Crystal, Space group, Theory, AFQMC correction to the cohesive energy [eV per atom]
Ca2Sr2As2O, "I4/mmm, #139", AFQMC on cohesion (against r²SCAN+rVV10), -0.34